Simulation summary

compound  space group  method  result
Al4RhY2Ge2  I4/mmm  r2SCAN  minimum Rh–Al interatomic distance 2.48 Å; minimum Al–Ge interatomic distance 2.80 Å; minimum Y–Ge interatomic distance 2.97 Å
In4Mg4Ca3  Immm  r2SCAN  minimum Mg–In interatomic distance 2.91 Å; minimum Ca–In interatomic distance 3.38 Å
Zn2Pt8Si  C2/m  r2SCAN  minimum Pt–Si interatomic distance 2.36 Å; minimum Pt–Zn interatomic distance 2.53 Å
Sc4GeN2S  P-6m2  r2SCAN  minimum Sc–N interatomic distance 2.25 Å; minimum Sc–S interatomic distance 2.60 Å; minimum Sc–Ge interatomic distance 2.86 Å
Na2VOF5  P1  r2SCAN  minimum V–O interatomic distance 1.60 Å; minimum V–F interatomic distance 1.82 Å; minimum Na–F interatomic distance 2.19 Å
GaAuHf4C2  P-6m2  r2SCAN  minimum Hf–C interatomic distance 2.26 Å; minimum Hf–Ga interatomic distance 2.92 Å; minimum Hf–Au interatomic distance 2.93 Å
Al3ZnMg2  Cm  r2SCAN  minimum Zn–Al interatomic distance 2.49 Å; minimum Mg–Zn interatomic distance 2.71 Å; minimum Mg–Al interatomic distance 2.75 Å
Ta3B2S  P6_3/mmc  r2SCAN  minimum Ta–B interatomic distance 2.22 Å; minimum Ta–S interatomic distance 2.61 Å